First-principles data

## Ag2AuIn2Sb2 (P-1)
SevenNet-l3i5 (machine-learned potential) results
volume of the conventional unit cell: 176.1 Å³
number of formula units Z: 1
volume per atom: 25.15 Å³

## C6H2Br2N2O (P212121, orthorhombic)
r2SCAN+D3(BJ) results
unit cell volume: 729.7 Å³
number of atoms in the cell: 52

## BaLa2Cu (P4mm, tetragonal)
r2SCAN+SOC results
volume of the unit cell: 138.4 Å³
number of atoms in the cell: 4
volume per atom: 34.59 Å³

## Al8SbAs5Bi2 (I-42m, tetragonal)
PBE results
unit cell volume: 848.3 Å³
number of atoms in the cell: 32
volume per atom: 26.51 Å³

## K2MgO2 (Ibam, orthorhombic)
r²SCAN results
unit cell volume: 336.8 Å³
number of atoms in the cell: 20

## AgPbSn (Fmmm)
MACE-MPA-0 (machine-learned potential) results
unit cell volume (Z = 8): 615.1 Å³

## Ti3Au (P4/mmm, tetragonal)
rMS-RPBEl results
unit-cell volume: 68.51 Å³
number of atoms in the cell: 4

## MgNb3O8 (Cm, monoclinic)
r²SCAN results
unit cell volume: 319.7 Å³
number of formula units Z: 2

## Sc5Pb3 (P63/mcm, hexagonal)
rev-vdW-DF2 results
unit-cell volume: 383.4 Å³
number of formula units Z: 2
volume per atom: 23.96 Å³

## Bi2InGaO6 (P21/c, monoclinic)
r²SCAN results
conventional cell volume: 254.2 Å³
number of formula units Z: 2

## Mg2Ga2S3Te2 (P-3m1)
HSE06+D3 results
volume of the unit cell: 214.9 Å³
number of atoms in the cell: 9

## C14 Laves phase NbFe2
PBE0 results
cell volume (Z = 4): 171.7 Å³
volume per atom: 14.31 Å³

## Cu2SnS3 (Imm2, orthorhombic)
PBEsol results
conventional cell volume: 234.3 Å³
number of atoms in the cell: 12

## Ba5BiSbO2 (Cm)
HSE06 results
unit cell volume: 623.1 Å³
number of atoms in the cell: 18

## elpasolite-type Rb2NaAlF6
r²SCAN results
unit cell volume (Z = 4): 566.0 Å³

## CuInSiTe4 (I-4)
MACE-MPA-0 (machine-learned potential) results
cell volume V (Z = 2): 451.7 Å³